First-principles data

Within r2SCAN+rVV10, KZr₂Te₆ [Amm2, #38] is found to have an electrons per atom (filled shells, Te 5p) of 4.4 and a band centre from the Fermi level (filled shells, Te 5p) of -3.03 eV.
Zr₅Ga₂Sn [I4/mcm, #140] was studied in r2SCAN meta-GGA, where its electrons per atom (filled shells, Sn 5s) equals 1.3, its band centre from the Fermi level (filled shells, Sn 5s) equals -8.00 eV, its electrons per atom (filled shells, Sn 5p) equals 3.1 and its band centre from the Fermi level (filled shells, Sn 5p) equals -2.66 eV.
Within r2SCAN meta-GGA, BaPtGe [P2₁3, #198] is found to have an electrons per atom (filled shells, Ba 5p) of 6.0, a band centre from the Fermi level (filled shells, Ba 5p) of -13.74 eV, an electrons per atom (filled shells, Pt 5d) of 9.1, a band centre from the Fermi level (filled shells, Pt 5d) of -3.38 eV, an electrons per atom (filled shells, Ge 4s) of 1.6 and a band centre from the Fermi level (filled shells, Ge 4s) of -8.61 eV.
CsBF₄ [Pnma, #62] was studied in r2SCAN meta-GGA, where its electrons per atom (filled shells, Cs 5p) equals 6.0, its band centre from the valence band top (filled shells, Cs 5p) equals -3.41 eV, its electrons per atom (filled shells, B 2p) equals 0.8, its band centre from the valence band top (filled shells, B 2p) equals -3.91 eV, its electrons per atom (filled shells, F 2p) equals 5.6 and its band centre from the valence band top (filled shells, F 2p) equals -1.68 eV.
Cs₃LiU₂Se₆ [C2/m, #12] was studied in r2SCAN+rVV10, where its electrons per atom (filled shells, Cs 5p) equals 6.0, its band centre from the Fermi level (filled shells, Cs 5p) equals -9.54 eV, its electrons per atom (filled shells, U 6d) equals 2.4, its electrons per atom (filled shells, U 5f) equals 2.9, its band centre from the Fermi level (filled shells, U 5f) equals -1.03 eV and its electrons per atom (filled shells, Se 4p) equals 4.7.
Within r2SCAN meta-GGA, Cr₂CoNi₉ [P4/mmm, #123] is found to have an electrons per atom (filled shells, Cr 3d) of 5.2, a band centre from the Fermi level (filled shells, Cr 3d) of -2.00 eV, an electrons per atom (filled shells, Co 3d) of 7.6, a band centre from the Fermi level (filled shells, Co 3d) of -3.40 eV, an electrons per atom (filled shells, Ni 3d) of 8.8 and a band centre from the Fermi level (filled shells, Ni 3d) of -2.31 eV.
Nb₂NiTe₅ [Cmcm, #63] was studied in r2SCAN+rVV10, where its electrons per atom (filled shells, Te 5p) equals 4.2 and its band centre from the Fermi level (filled shells, Te 5p) equals -3.05 eV.
Within r2SCAN meta-GGA, CaY₃Ir [P2₁/m, #11] is found to have an electrons per atom (filled shells, Y 4d) of 2.1, a band centre from the Fermi level (filled shells, Y 4d) of -1.64 eV, an electrons per atom (filled shells, Ir 5d) of 8.1 and a band centre from the Fermi level (filled shells, Ir 5d) of -2.79 eV.
Within r2SCAN meta-GGA, PaSc₃Ru₃ [R3m, #160] is found to have an electrons per atom (filled shells, Pa 6d) of 3.4, a band centre from the Fermi level (filled shells, Pa 6d) of -3.25 eV, an electrons per atom (filled shells, Pa 5f) of 1.8, a band centre from the Fermi level (filled shells, Pa 5f) of -2.32 eV, an electrons per atom (filled shells, Sc 3d) of 1.7 and a band centre from the Fermi level (filled shells, Sc 3d) of -2.29 eV.
Within r2SCAN meta-GGA, Ta₄In [C2/m, #12] is found to have an electrons per atom (filled shells, Ta 5d) of 4.0, a band centre from the Fermi level (filled shells, Ta 5d) of -1.92 eV, an electrons per atom (filled shells, In 5s) of 1.0, a band centre from the Fermi level (filled shells, In 5s) of -6.72 eV, an electrons per atom (filled shells, In 5p) of 2.4 and a band centre from the Fermi level (filled shells, In 5p) of -3.33 eV.
BaAu₂Zn₂ [P4/nmm, #129] was studied in r2SCAN meta-GGA, where its electrons per atom (filled shells, Ba 5p) equals 6.0, its band centre from the Fermi level (filled shells, Ba 5p) equals -13.80 eV, its electrons per atom (filled shells, Au 5d) equals 9.8, its band centre from the Fermi level (filled shells, Au 5d) equals -4.71 eV, its electrons per atom (filled shells, Zn 3d) equals 10 and its band centre from the Fermi level (filled shells, Zn 3d) equals -7.51 eV.
Within r2SCAN meta-GGA, Sc₄RuPd₂In [R3̄m, #166] is found to have an electrons per atom (filled shells, Sc 3d) of 1.8, a band centre from the Fermi level (filled shells, Sc 3d) of -2.13 eV, an electrons per atom (filled shells, Ru 4d) of 7.6, a band centre from the Fermi level (filled shells, Ru 4d) of -2.05 eV, an electrons per atom (filled shells, Pd 4d) of 9.3 and a band centre from the Fermi level (filled shells, Pd 4d) of -3.52 eV.
Within r2SCAN+rVV10, BaSrZnS3 [Pnma] is found to have an electrons per atom (filled shells, Ba 5p) of 6.0, a band centre from the valence band top (filled shells, Ba 5p) of -11.96 eV, an electrons per atom (filled shells, Zn 3d) of 10, a band centre from the valence band top (filled shells, Zn 3d) of -6.04 eV, an electrons per atom (filled shells, S 3p) of 5.4 and a band centre from the valence band top (filled shells, S 3p) of -1.58 eV.
Within r2SCAN meta-GGA, V₅WCr₄ [P4/mmm, #123] is found to have an electrons per atom (filled shells, V 3d) of 3.9, a band centre from the Fermi level (filled shells, V 3d) of -1.56 eV, an electrons per atom (filled shells, W 5d) of 5.1, a band centre from the Fermi level (filled shells, W 5d) of -2.30 eV, an electrons per atom (filled shells, Cr 3d) of 5.2 and a band centre from the Fermi level (filled shells, Cr 3d) of -1.59 eV.
Within r2SCAN+rVV10, CaGa₂Te₄ [Cccm, #66] is found to have an electrons per atom (filled shells, Ga 4s) of 1.2, a band centre from the valence band top (filled shells, Ga 4s) of -6.67 eV, an electrons per atom (filled shells, Ga 4p) of 1.9, an electrons per atom (filled shells, Te 5s) of 1.7, a band centre from the valence band top (filled shells, Te 5s) of -10.62 eV and an electrons per atom (filled shells, Te 5p) of 4.5.
Within r2SCAN+rVV10, Sr₂HgI₄ [R3̄m, #166] is found to have an electrons per atom (filled shells, Hg 5d) of 10, a band centre from the valence band top (filled shells, Hg 5d) of -3.94 eV, an electrons per atom (filled shells, I 5p) of 5.7 and a band centre from the valence band top (filled shells, I 5p) of -1.73 eV.
Ta₂MnPd₉ [P4/mmm, #123] was studied in r2SCAN meta-GGA, where its electrons per atom (filled shells, Ta 5d) equals 3.7, its band centre from the Fermi level (filled shells, Ta 5d) equals -4.06 eV, its electrons per atom (filled shells, Mn 3d) equals 5.4, its band centre from the Fermi level (filled shells, Mn 3d) equals -3.52 eV, its electrons per atom (filled shells, Pd 4d) equals 9.3 and its band centre from the Fermi level (filled shells, Pd 4d) equals -3.91 eV.
Tm2Ge2O7 [P41212] was studied in r2SCAN meta-GGA, where its electrons per atom (filled shells, O 2p) equals 5.0 and its band centre from the valence band top (filled shells, O 2p) equals -1.82 eV.
Within r2SCAN meta-GGA, Re₆RhPt [P6̄m2, #187] is found to have an electrons per atom (filled shells, Re 5d) of 5.9, a band centre from the Fermi level (filled shells, Re 5d) of -3.17 eV, an electrons per atom (filled shells, Rh 4d) of 8.2, a band centre from the Fermi level (filled shells, Rh 4d) of -3.04 eV, an electrons per atom (filled shells, Pt 5d) of 8.7 and a band centre from the Fermi level (filled shells, Pt 5d) of -4.51 eV.
C24H30CdN4O10S2 [C2] was studied in r2SCAN+rVV10, where its electrons per atom (filled shells, N 2p) equals 4.0, its band centre from the valence band top (filled shells, N 2p) equals -5.06 eV, its electrons per atom (filled shells, H 1s) equals 0.7, its band centre from the valence band top (filled shells, H 1s) equals -5.23 eV, its electrons per atom (filled shells, Cd 4d) equals 10 and its band centre from the valence band top (filled shells, Cd 4d) equals -6.24 eV.
Within r2SCAN meta-GGA, CaSnV2O8 [C2/m] is found to have an electrons per atom (filled shells, Sn 5s) of 0.6, a band centre from the valence band top (filled shells, Sn 5s) of -6.38 eV, an electrons per atom (filled shells, Sn 5p) of 0.8, a band centre from the valence band top (filled shells, Sn 5p) of -4.08 eV, an electrons per atom (filled shells, V 3d) of 2.9 and a band centre from the valence band top (filled shells, V 3d) of -2.93 eV.
Tl₄InCl₅ [I4, #79] was studied in r2SCAN+rVV10, where its electrons per atom (filled shells, Cl 3p) equals 5.4 and its band centre from the valence band top (filled shells, Cl 3p) equals -2.49 eV.
Sc6WSb2 [P-62m] was studied in r2SCAN meta-GGA, where its electrons per atom (filled shells, Sb 5p) equals 4.1 and its band centre from the Fermi level (filled shells, Sb 5p) equals -3.18 eV.
Ca₃PdSn₃Ge₂ [P6̄2m, #189] was studied in r2SCAN meta-GGA, where its electrons per atom (filled shells, Ge 4s) equals 1.6, its band centre from the Fermi level (filled shells, Ge 4s) equals -8.40 eV, its electrons per atom (filled shells, Ge 4p) equals 3.4 and its band centre from the Fermi level (filled shells, Ge 4p) equals -2.51 eV.
Ca2IrPt3Ga4 [P-4m2] was studied in r2SCAN meta-GGA, where its electrons per atom (filled shells, Ga 4p) equals 2.3 and its band centre from the Fermi level (filled shells, Ga 4p) equals -3.58 eV.
Within r2SCAN meta-GGA, Sr₂CaZn₉ [R3̄m, #166] is found to have an electrons per atom (filled shells, Zn 3d) of 10 and a band centre from the Fermi level (filled shells, Zn 3d) of -7.41 eV.
Within r2SCAN+rVV10, K₃CePu₂S₆ [C2/m, #12] is found to have an electrons per atom (filled shells, K 3p) of 6.0, a band centre from the valence band top (filled shells, K 3p) of -14.54 eV, an electrons per atom (filled shells, Ce 5d) of 1.7, an electrons per atom (filled shells, Ce 4f) of 1.2, a band centre from the valence band top (filled shells, Ce 4f) of -0.28 eV and an electrons per atom (filled shells, Pu 6d) of 2.0.
CeMgAg [P6̄2m, #189] was studied in r2SCAN meta-GGA, where its electrons per atom (filled shells, Ce 5d) equals 2.4, its band centre from the Fermi level (filled shells, Ce 5d) equals -1.55 eV, its electrons per atom (filled shells, Ce 4f) equals 1.2, its band centre from the Fermi level (filled shells, Ce 4f) equals -0.43 eV, its electrons per atom (filled shells, Ag 4d) equals 9.8 and its band centre from the Fermi level (filled shells, Ag 4d) equals -5.32 eV.
Within r2SCAN meta-GGA, La₄O₄(PO₄)Cl [Pmn2₁, #31] is found to have an electrons per atom (filled shells, O 2p) of 4.8, a band centre from the valence band top (filled shells, O 2p) of -1.75 eV, an electrons per atom (filled shells, Cl 3p) of 5.5 and a band centre from the valence band top (filled shells, Cl 3p) of -1.55 eV.
Cs2NaFe(CN)6 [P21/c] was studied in r2SCAN meta-GGA, where its electrons per atom (filled shells, N 2p) equals 3.6 and its band centre from the valence band top (filled shells, N 2p) equals -2.74 eV.
Within r2SCAN meta-GGA, Ti₂Zn₂Sn [Cmmm, #65] is found to have an electrons per atom (filled shells, Ti 3d) of 3.2, a band centre from the Fermi level (filled shells, Ti 3d) of -1.50 eV, an electrons per atom (filled shells, Zn 3d) of 9.9, a band centre from the Fermi level (filled shells, Zn 3d) of -7.60 eV, an electrons per atom (filled shells, Sn 5s) of 1.4 and a band centre from the Fermi level (filled shells, Sn 5s) of -8.44 eV.
Ba₆SeS₃Br₂ [C2/m, #12] was studied in r2SCAN+rVV10, where its electrons per atom (filled shells, Ba 5p) equals 6.0, its band centre from the Fermi level (filled shells, Ba 5p) equals -14.78 eV, its electrons per atom (filled shells, Se 4p) equals 5.4, its band centre from the Fermi level (filled shells, Se 4p) equals -3.70 eV, its electrons per atom (filled shells, S 3p) equals 5.4 and its band centre from the Fermi level (filled shells, S 3p) equals -4.04 eV.